{"formula": "substitutional Te on the As or P site at the In₀.₅Al₀.₅As/InP(001) heterointerface", "case": "2D concentration of 1.43×10¹⁴ atoms per cm²", "xc": "r²SCAN", "energy change on moving the impurity from the main interface site to the P site in the bulk of InP [eV]": 0.00, "E(P site, 6th atomic layer of InP) − E(main interface site) [eV]": 0.00, "total energy with the impurity replacing P in the fourth atomic layer of InP minus that with it at the main interface site [eV]": 0.00, "energy at the P site in the second atomic layer of InP relative to the main interface site [eV]": 0.00, "energy on the As site in the first atomic layer of In₀.₅Al₀.₅As relative to the main interface site [eV]": 0.05, "energy change on moving the impurity from the main interface site to the As site in the bulk of In₀.₅Al₀.₅As [eV]": 0.11}
{"formula": "rhombohedral ZnMgRbBO₃Br₂", "sg": "No. 146", "xc": "r²SCAN", "frequency of the lowest Γ-point optical mode (negative values denote imaginary frequencies) [cm⁻¹]": 32.65, "orientationally averaged electronic relative permittivity εr,∞": 2.413, "mean long-wavelength refractive index": 1.553, "signed birefringence (nε − nω)": 0.017}